Cu2IrGa (P4/mmm, tetragonal)
functional: MS-B86bl
cell volume V: 50.94 Å³
number of atoms in the cell: 4

MgHgZn2S4 (I-4)
functional: hybrid DFT (HSE06)
cell volume (16 atoms): 351.5 Å³
volume per atom: 21.97 Å³

alpha-Ta
functional: hybrid DFT (HSE06)
cell volume: 36.12 Å³
number of atoms in the cell: 2

Bi2Cd2Mn3In4Te8 (Pmm2, orthorhombic)
functional: r2SCAN+rVV10
volume of the unit cell (Z = 1): 659.5 Å³

β-GaSe
functional: PBEsol+D3(BJ)
cell volume V: 185.9 Å³
number of formula units Z: 4
volume per atom: 23.24 Å³

Mg2Pt9Ni (P4/mmm, tetragonal)
functional: HISS
conventional cell volume (Z = 1): 174.6 Å³

Rb2ZrCl2F4 (C2/m)
functional: DFT (r2SCAN)
volume of the conventional unit cell (18 atoms): 406.1 Å³

KRb3Li4Te4 (I4mm, tetragonal)
functional: WC
volume of the conventional unit cell (24 atoms): 749.9 Å³